Calculations on silver bismuth sulfide (AgBi5S8) (space group F-43m) with r2SCAN+rVV10 (remark: has imaginary modes) yield a min. phonon freq. (imag. as negative) of -10 cm⁻¹ and a maximum phonon frequency of 314 cm⁻¹.
Calculations on BaGaO5Sb (space group C2/c) with r²SCAN (remark: has imaginary modes) yield a min. phonon freq. (imag. as negative) of -34 cm⁻¹, a maximum phonon frequency of 815 cm⁻¹ and a highest LO phonon frequency at Γ of 815 cm⁻¹.
Calculations on tetragonal potassium antimony hexafluoride (space group P4_2/mcm) with r²SCAN (remark: has imaginary modes) yield a min. phonon freq. (imag. as negative) of -28 cm⁻¹, a maximum phonon frequency of 687 cm⁻¹ and a highest LO phonon frequency at Γ of 687 cm⁻¹.
With r²SCAN, we obtain for neodymium rhenium oxide (Nd3ReO7) (space group Cmcm) (remark: has imaginary modes) a min. phonon freq. (imag. as negative) of -75 cm⁻¹ and a maximum phonon frequency of 771 cm⁻¹.
With r²SCAN, we obtain for BiCuO6Te (space group P2/c) (remark: has imaginary modes) a min. phonon freq. (imag. as negative) of -37 cm⁻¹, a maximum phonon frequency of 711 cm⁻¹ and a highest LO phonon frequency at Γ of 711 cm⁻¹.
Calculations on Ba(AsF6)(BF4) (space group Pnma) with r²SCAN (remark: has imaginary modes) yield a min. phonon freq. (imag. as negative) of -35 cm⁻¹, a maximum phonon frequency of 1137 cm⁻¹ and a highest LO phonon frequency at Γ of 1137 cm⁻¹.
With r²SCAN, we obtain for tantalum vanadium oxide (TaVO5) (space group Pnma) (remark: has imaginary modes) a min. phonon freq. (imag. as negative) of -21 cm⁻¹, a maximum phonon frequency of 1072 cm⁻¹ and a highest LO phonon frequency at Γ of 1072 cm⁻¹.
Calculations on In4SeS3 (space group Pmn21) with r2SCAN+rVV10 (remark: has imaginary modes) yield a min. phonon freq. (imag. as negative) of -14 cm⁻¹, a maximum phonon frequency of 339 cm⁻¹ and a highest LO phonon frequency at Γ of 338 cm⁻¹.
With r²SCAN, we obtain for O3RbReS (space group P2_1/c) (remark: has imaginary modes) a min. phonon freq. (imag. as negative) of -29 cm⁻¹, a maximum phonon frequency of 988 cm⁻¹ and a highest LO phonon frequency at Γ of 986 cm⁻¹.